Simulation summary

Ba4Sn3GeO12 (P1); MACE-MPA-0 (machine-learned potential); unit cell volume 378.3 Å³; number of formula units Z 1
Mg4ZnSe5 (R-3m); DFT-r2SCAN; unit cell volume (hexagonal axes) 602.3 Å³; number of formula units Z 3; volume per atom 20.08 Å³
Al1 C2 Nb3 (P63/mmc); MACE-MPA-0 (machine-learned potential); unit cell volume (12 atoms) 163.9 Å³
GaAl3N2P2 (Pm); PET-OMat-S (machine-learned potential); cell volume (8 atoms) 121.5 Å³
Al3 As3 Ga1 P1 (P3m1); DFT-r2SCAN; unit-cell volume 178.0 Å³; number of atoms in the cell 8
Nb2AlC MAX phase (P63/mmc); DFT-PBE; volume of the unit cell 117.3 Å³; number of formula units Z 2
Ba1 Si2 (R-3m); MACE-MPA-0 (machine-learned potential); unit cell volume (hexagonal axes) 474.4 Å³; number of atoms in the cell 18
Au1 Hf1 (Pm-3m); MACE-MPA-0 (machine-learned potential); unit cell volume (2 atoms) 39.47 Å³